First-principles data

According to AM05, a neutral cesium vacancy (VCs) in CsMgInAs$_2$ in C2/m, #12 (supercell size: 30 atoms, reference: pure elements) (remark: doubtful: it includes the strain energy of another functional's geometry) has a defect formation energy of 2.69 eV. At the r2SCAN+D3(BJ)-ATM level, a neutral Pd vacancy (next to 11 Au and 1 Pd) in Pd3Au8 in C2/m (33-atom cell, Au-rich) (remark: doubtful: it includes the strain energy of another functional's geometry) shows a defect formation energy of 0.62 eV. According to PBEsol, a neutral zinc vacancy (VZn) (next to 6 Sc, 3 Zn and 2 Zr) in Sc$_2$Zr$_3$Zn$_2$ in R3m, #160 (supercell size: 28 atoms, reference: pure elements) has a defect formation energy of 2.02 eV. According to r²SCAN, a neutral P vacancy in yavapaiite-type BaGe(PO4)2 in C2/m (P-rich) has a defect formation energy of 12.91 eV. According to r²SCAN, a neutral copper vacancy (VCu) (5-fold site) in Sr$_2$AgCu$_3$Sb$_4$ in P-4m2, #115 (supercell size: 30 atoms, reference: pure elements) has a defect formation energy of 0.25 eV. According to PBEsol, a neutral manganese antisite on the copper site (MnCu) (site 1 of 2) in MnAuCu$_6$ in P-6m2, #187 (supercell size: 24 atoms, reference: pure elements) (remark: not the ground state) has a defect formation energy of 0.52 eV. At the r²SCAN level, a neutral lithium antisite on the sodium site (LiNa) in NaLiMnS$_2$ in P1, #1 (supercell size: 30 atoms, reference: pure elements) shows a defect formation energy of 0.04 eV. At the r²SCAN level, a neutral oxygen vacancy (VO) in MgInAlO$_4$ in P4$_1$22, #91 (O-rich growth conditions) shows a defect formation energy of 4.64 eV. According to HSE06, a neutral oxygen vacancy (VO) (site 2 of 2) in ZnC$_4$H$_4$O$_4$ in C2, #5 (supercell size: 52 atoms, reference: pure elements) has a defect formation energy of 4.39 eV. At the PET-OMat-S (machine-learned potential) level, the neutral hydrogen interstitial ($\mathrm{H_{i}}$) in Na$_2$TlBiI$_6$ in R3, #146 (supercell size: 30 atoms, reference: pure elements) shows a defect formation energy of 1.45 eV. At the PBEsol level, a neutral indium self-interstitial ($\mathrm{In_{i}}$) in In$_7$AlSb$_8$ in Amm2, #38 (supercell size: 32 atoms, reference: pure elements) (remark: doubtful) shows a defect formation energy of 1.44 eV. At the r²SCAN level, a neutral nitrogen self-interstitial ($\mathrm{N_{i}}$) in In$_3$N$_2$P in P1, #1 (supercell size: 24 atoms, reference: pure elements) shows a defect formation energy of 2.29 eV. At the r2SCANh level, a neutral zirconium vacancy (VZr) in Hf$_5$Zr$_{15}$O$_{37}$S in P1, #1 (Zr-rich growth conditions) shows a defect formation energy of 0.71 eV. At the r²SCAN level, a neutral scandium vacancy (VSc) in X2-Sc$_2$SiO$_5$ (Sc-rich growth conditions) shows a defect formation energy of 13.48 eV. According to HSE06, a neutral tantalum vacancy (VTa) in ZrTiTa$_2$Si$_8$ in Amm2, #38 (supercell size: 36 atoms, reference: pure elements) (remark: doubtful: it includes the strain energy of another functional's geometry) has a defect formation energy of 1.11 eV. At the r²SCAN level, a neutral gold vacancy ($\mathrm{Vac_{Au}}$) in A15 V$_3$Au (Au-rich growth conditions) (remark: ends as V on Au's site beside a vacancy of V) shows a defect formation energy of 2.77 eV. At the r²SCAN level, a neutral Se interstitial in ZrTi3C2Se2 in P3m1 (32-atom cell, from the pure elements) shows a defect formation energy of 6.36 eV. According to r2SCAN+U, a neutral vanadium vacancy ($\mathrm{Vac_{V}}$) in AlVO$_3$ in R-3, #148 (V-rich growth conditions) has a defect formation energy of 4.19 eV. At the r²SCAN level, a neutral hafnium vacancy (VHf) (site 1 of 4) in Hf$_7$ZrN$_8$ in P-1, #2 (supercell size: 32 atoms, reference: pure elements) shows a defect formation energy of 1.41 eV. At the mBEEF level, a neutral chromium vacancy (VCr) (3-fold site) in Cr$_5$B$_2$Ge in I4/mcm, #140 (supercell size: 32 atoms, reference: pure elements) (remark: doubtful: it includes the strain energy of another functional's geometry) shows a defect formation energy of 1.22 eV. At the r²SCAN level, a neutral indium vacancy (VIn) in Y$_5$Pd$_2$In$_4$ in Pbam, #55 (4h site at (0.21, 0.57, 0.5), In-rich conditions) (remark: ends as Pd on In's site beside a vacancy of Pd) shows a defect formation energy of 2.02 eV. According to PBEsol, a neutral hafnium antisite on the rhodium site (HfRh) in Hf$_3$Rh$_2$Al$_3$ in P-62m, #189 (supercell size: 24 atoms, reference: pure elements) has a defect formation energy of 3.62 eV. At the HSE06 level, a neutral silicon vacancy (VSi) in SrRh$_2$SiAs in I4mm, #107 (supercell size: 25 atoms, reference: pure elements) (remark: doubtful: it includes the strain energy of another functional's geometry) shows a defect formation energy of 2.12 eV. According to LDA, a neutral Ge vacancy (next to 3 Si and 1 Sn) in SnGe5Si8 in Cm (42-atom cell, from the pure elements) (remark: doubtful: it includes the strain energy of another functional's geometry) has a defect formation energy of 2.11 eV. At the PBEsol level, a neutral H interstitial in CaIn2SnO6 in R3 (30-atom cell, from the pure elements) shows a defect formation energy of 0.66 eV. According to LDA, a neutral tin vacancy (VSn) in CdSnAs$_2$ in P-4m2, #115 (supercell size: 32 atoms, reference: pure elements) (remark: doubtful) has a defect formation energy of 2.74 eV. According to PET-MAD-S 1.6 (machine-learned potential), a neutral copper antisite on the aluminum site (CuAl) (next to 4 Al and 8 Cu) in Cu$_7$GaAl$_4$ in P-1, #2 (supercell size: 24 atoms, reference: pure elements) has a defect formation energy of -0.04 eV. According to r²SCAN, a neutral copper vacancy (VCu) (next to 2 Cu and 6 Sn) in AuCu$_6$Sn$_5$ in Pm, #6 (supercell size: 24 atoms, reference: pure elements) has a defect formation energy of 0.51 eV. According to BEEF-vdW, a neutral tellurium antisite on the sulfur site (TeS) (site 1 of 2) in Hf$_3$S$_5$Te in P31m, #157 (supercell size: 27 atoms, reference: pure elements) (remark: doubtful: it includes the strain energy of another functional's geometry) has a defect formation energy of 1.56 eV. According to r2SCAN+SOC, a neutral Se monovacancy in a sheet of La2SeSTe4 (vs. pure elements, 32 atoms/cell) (remark: doubtful: it includes the strain energy of another functional's geometry) has a defect formation energy of 4.15 eV. According to PBEsol, a neutral chlorine self-interstitial ($\mathrm{Cl_{i}}$) in Sc$_7$CoCl$_{12}$ in R-3, #148 (supercell size: 40 atoms, reference: pure elements) (remark: doubtful) has a defect formation energy of -1.11 eV. According to PBEsol, a neutral Ge vacancy in Ti3Ir2Ge3 in P-62m (24-atom cell, from the pure elements) has a defect formation energy of 2.43 eV.